{"formula": "GaNiCoTa", "sg": "P-42m, #111", "xc": "r²SCAN", "remark": "doubtful: it includes the strain energy of another functional's geometry", "configurational energy (F-43m ordering taken as zero) [meV per atom]": -61.21}